Calculated properties

CoCrTe4 (P2/m) by r²SCAN+rVV10 -> ρλ figure of merit along the worst transport axis 51.7 ×10⁻¹⁶ Ω m²
Cu2ZrSe3 (P21/m) by r²SCAN+rVV10 -> pressure derivative of the band gap -49.3 meV/GPa, theoretical V(dE_g/dV) 1.27 eV, theoretical hydrostatic deformation potential of the lowest direct gap (dE/d ln V) 0.85 eV, bulk modulus of elasticity 25.8 GPa
La4N2Te3 (Pnma) by r²SCAN+rVV10 and r²SCAN -> mean LO phonon frequency ωLO 31 meV
monoclinic RbTaO3, F dopant on an O site (F_O), 4i site at (0.33, 0, 0.91), under the growth conditions most favorable for the defect by r²SCAN with HSE06 band edges (remark: further charges may be stable) -> defect formation energy E^f for a mid-gap Fermi level -0.95 eV
ordered Cs1.5K0.5Se (P-4m2) by r²SCAN+rVV10 -> me* (∥ ab) 0.35 m₀, conduction-band effective mass along c 0.36 m₀
YRh5SnP2 (P4/mmm) by HSE06 -> theoretical E_gap 0.00 eV
MnIr4 (I4/m) by r2SCAN -> average volume per atom 14.0 Å³ per atom
CdGe(As1−xPx)2 (x = 0.104) (I-42d), random alloy by r²SCAN+rVV10 -> average volume per atom 24.6 Å³ per atom
V3Mo5 (P4/mmm) by r2SCAN -> ΔEf -0.13 eV atom⁻¹
Pt3InB (R-3m) by r2SCAN -> real part of the dielectric function at 633 nm -1.2, dielectric loss factor ε″ at 633 nm wavelength 16
ZnS/ZnS1−xTex (x = 0.25) heterojunction on ZnS0.6875Se0.3125(001) by HSE06 + SOC -> Ec(ZnS0.75Te0.25) - Ec(ZnS) -0.0537 eV, Ev(ZnS) - Ev(ZnS0.75Te0.25) -0.924 eV, theoretical energy gap of ZnS 3.26 eV, theoretical energy gap of ZnS0.75Te0.25 2.28 eV
YbZn13 (Fm-3c) by r2SCAN -> N(EF) with SOC 0.20 per eV per atom